DFT results

compound & space group & method & DOS near E$_F$ (about ±0.2 eV) [states/eV per atom] \\
\hline
Ti$_5$Ge$_2$Si$_3$ & P2/m & WC & 0.557 \\